DFT results

| crystal | space group | case | functional | result | experiment |
|---|---|---|---|---|---|
| GeNi5Si | P4/mmm | - | r2SCAN | enthalpy of formation -0.3 eV/atom | - |
| Al7Ga2Y3 | Cmmm | - | r2SCAN | g(EF) 0.30 per eV per atom | - |
| C2GaHf4 | Cmcm | - | r2SCAN with the coupling to phonons | electronic heat capacity coefficient γel (r2SCAN functional) 9.53 mJ/(mol K²) | - |
| Fe2Pd6Zn | Fmmm | - | r2SCAN | g(EF) 0.35 per eV per atom | - |
| Zn2NF | Pna21 | - | r2SCAN | maximum phonon frequency 809 1/cm; highest zone-center longitudinal optical phonon frequency 809 1/cm; phonon band centre 291 1/cm; Debye characteristic temperature from the first moment of the phonon spectrum 559 K; max. phononic bandgap width 171 1/cm; zero-point energy 54.2 meV atom⁻¹ | - |
| PtHg | P4/mmm | - | BEEF-vdW | longitudinal sound velocity 3.07 km s⁻¹; transverse sound velocity 1.35 km s⁻¹; ΘD 170 K | PtHg (tetragonal, P4/mmm): Debye temperature 206 K (from recoil-free fraction, in two-phase PtHg/Hg2Pt sample, 199Hg Mössbauer spectroscopy) |
| GeSiZr2 | P21/m | - | r2SCAN | real permittivity ε′ at 633 nm 0.53; dielectric loss factor ε″ at 633 nm wavelength 18 | - |
| Ca5Pt2 | C2/c | - | r2SCAN | shortest Ca–Pt bond length 2.87 Å | - |
| rock-salt ScS | Fm-3m | S 2p3/2 core level | HSE06 | EB referred to the Fermi level 163.12 eV | - |
| GeNaO4Rh | Imma | - | r2SCAN | band-gap shift per unit pressure 17.6 meV/GPa; computed V(dE_g/dV) -2.74 eV; computed dE_g^dir/d ln V -3.31 eV; bulk modulus (K) 155 GPa | - |
| MgNiO7P2 | P21/c | - | r2SCAN+U | stiffness matrix element C11 253 GPa; stiffness matrix element C12 94.8 GPa; stiffness matrix element C13 81.0 GPa; stiffness matrix element C22 206 GPa; stiffness matrix element C23 78.6 GPa; stiffness matrix element C33 192 GPa | - |
| CaO4Ti2 | Cmcm | - | PBEsol+DMFT at 600 K with a fixed double counting | proportion of states on the magnetic ions at the poorer edge of the DMFT band gap, defined as 0 if the gap is absent or set by a broad band 0.00 % | - |